{"formula": "In3GaSe4", "sg": "R3m", "case": "+0.8% uniaxial strain along [11-20]", "xc": "rVV10", "energy relative to the unstrained structure [meV/atom]": 0.306, "uniaxial stress σ (positive in tension) [GPa]": 0.416}